Calculations on 3R-CuO2Y with HSE06 yield a calculated minimum direct band gap of 4.046 eV.
With r²SCAN, we obtain for AgSTl in Pnma a minimum Ag–S interatomic distance of 2.51 Å and a minimum Tl–S interatomic distance of 3.13 Å.
Calculations on Li4P2PdS8 in P-1 with r²SCAN yield a main component V_zz of the EFG tensor at P of 2.55 ×10²¹ V/m² and a η of the EFG at P of 0.36.
With r²SCAN+SOC, we obtain for C13H8O3S in C2/c a spin-splitting energy ΔE (VB) of 0.00 meV, a linear-in-k valence-band spin-splitting parameter of 0.00 eV Å, an energy separation of the spin-split conduction bands of 0.00 meV and a CB spin-splitting coefficient α of 0.00 eV Å.
With r²SCAN, we obtain for Pb2OF2 in P42/nmc a main component V_zz of the EFG tensor at Pb of -49.4 ×10²¹ V/m², a η of the EFG at Pb of 0.48, a main component V_zz of the EFG tensor at O of 2.20 ×10²¹ V/m², a η of the EFG at O of 0.52, an absolute value of the nuclear quadrupole coupling constant of oxygen of 1.36 MHz and a frequency of the uppermost O NQR line of 0.389 MHz.
Calculations on BiInS3 in Ama2 with HSE06 yield a calculated band gap of the monolayer of 2.24 eV.
With HSE06, we obtain for Cu3O7PbTe in Pnma a calculated smallest valence-to-conduction band separation at the same k-point of 2.83 eV and a calculated electronic band gap E_g with SOC included of 2.65 eV.
Calculations on TeAsCl in P3m1 with PBEsol+D3 yield a V/N of 25.2 Å3/atom.